DFT results

2H-Ge, +3% [1$\bar{1}$00] uniaxial strain, lateral dimensions fixed; Tersoff (force field); strain-induced change in total energy: 9.567 meV atom⁻¹; uniaxial stress (+ tensile, − compressive): 4.418 GPa
C40 CrSi$_{2}$ [No. 180], ε_[11$\bar{2}$0] = +3%, uniaxial; MACE-MPA-0 (machine-learned potential); strain-induced change in total energy: 10.04 meV atom⁻¹; uniaxial stress (+ tensile, − compressive): 8.852 GPa
brookite (TiO$_{2}$), substitutional vanadium impurity at the Ti site, at the chemical potential limit most favorable to the defect; r²SCAN with HSE06 band edges; formation energy E$_{f}$ of the defect with charge +1 for a Fermi level at the top of the valence band: -2.22 eV; formation energy E$_{f}$ of the defect with charge -1 for a Fermi level at the top of the valence band: 3.11 eV
SnSbSe3 [P21/m]; r²SCAN+rVV10; average partial charge on tin by Bader partitioning: 1.07 e; average partial charge on antimony by Bader partitioning: 0.97 e; average partial charge on selenium by Bader partitioning: -0.68 e